Computed values

lithium periodate in P2₁/c, No. 14, (1 0 1̄) surface, terminated by half a plane of O, with half a plane of O, O, O, I, 2 Li, I, O, O, 2 O, 2 O and O beneath
functional: DFT-r2SCAN
γ_surf: 0.26 J/m²

Hf5Ge3 in P63/mcm, (10-12) surface
functional: DFT-r2SCAN
γ_surf: 1.86 J/m²

Ca₃PI₃ in I4₁32, No. 214, (1 0 0) surface, Ca-terminated, with CaPI₃ beneath
functional: r²SCAN+rVV10
γ_surf: 0.40 J/m²

quartz-type gallium arsenate, (011̄2) surface, O-terminated, with O beneath
functional: DFT-r2SCAN
γ_surf: 0.71 J/m²

gamma-uranium trioxide in I4₁/amd, No. 141, (1 1 2) surface
functional: DFT-r2SCAN
remark: may be polar
γ_surf: 0.74 J/m²

Sc2Al3 in Fdd2, (331) surface
functional: DFT-r2SCAN
γ_surf: 1.43 J/m²

Ge2ON2 in Cmc21, (110) surface
functional: r²SCAN+rVV10
γ_surf: 1.65 J/m²

LaGaOSe₂ in Pca2₁, No. 29, (1 0 0) surface, terminated by half a plane of O, with Ga beneath
functional: DFT-r2SCAN
γ_surf: 0.65 J/m²